First-principles data

crystal	space group	system	functional	result
PdPtSi2	Pmc2_1	-	GGA-PBEsol	formation energy -0.68 eV atom⁻¹
La2BeAl2O7	P-42_1m	-	r²SCAN	bulk modulus K 138 GPa
Ag6Ga7O14(01-12) surface	R-3	-	r²SCAN	surface energy 1.17 J m⁻²
Pt2Al	I4/mmm	-	GGA-PBEsol	mean atomic volume 14.4 Å³ per atom
Ca2AlMoO6	P2_1/c	-	r2SCAN+U	average spin moment per Mo atom including induced moments 1 μ_B
Sc5Pt4Si6	Immm	-	r²SCAN	reflectance at a wavelength of 450 nm 47 %; reflectance at a wavelength of 550 nm 47 %; reflectance at a wavelength of 633 nm 47 %; reflectance at a wavelength of 650 nm 47 %
BaIn2Si3O10	P2_1/m	-	r2SCAN with spin–orbit coupling	valence-band spin splitting 0.00 meV; spin-splitting parameter α of the valence band 0.00 eV Å; magnitude of the conduction-band spin splitting 0.00 meV; conduction-band spin-splitting constant α 0.00 eV Å
SrInAlTe4	P4/nbm	hole carriers	HSE06 with spin–orbit coupling	(S²σ/τ)_max at T = 300 K 8.9 ×10¹⁰ W/(m K² s); (S²σ/τ)_max at T = 600 K 20 ×10¹⁰ W/(m K² s); (S²σ/τ)_max at T = 900 K 29 ×10¹⁰ W/(m K² s)
Sc2Ru4GaTl	P4/mmm	-	r²SCAN	DOS near E_F (about ±0.2 eV) 1.124 states/eV per atom
Tl3PO4	P6_3	-	r2SCAN with spin–orbit coupling	valence-band spin splitting 14 meV; magnitude of the conduction-band spin splitting 21 meV
SrLaCuGaO5	Cm	at 300 kelvin	r²SCAN	frequency at 50% cumulative lattice thermal conductivity 53 cm-1; frequency at 90% cumulative lattice thermal conductivity 286 cm-1
Hf2InC MAX phase(10-10) surface	-	top layer In (out of Hf2In), then 2 Hf (out of Hf2In) and 2 C	r²SCAN	surface energy 1.92 J m⁻²
BiF5	I4/m	-	r2SCAN+rVV10	Bi RMS displacement per axis at 298 K 0.108 Å; F RMS displacement per axis at 298 K 0.152 Å
CuBe2AlO4	P-3m1	-	PBEsol, at 300 K with vibrations	finite-temperature volume V at 300 K (DFT-PBEsol, vibrations included) 8.42 Å³ per atom
2H-TaS2	P63/mmc	-	RPA@r2SCAN	E − E(P-6m2) -1.53 meV per atom
NaCr3S5	C2/m	-	r²SCAN	E_hull 18 meV per atom; cohesive energy 4.05 eV atom⁻¹; ρ 3.37 g/cm^3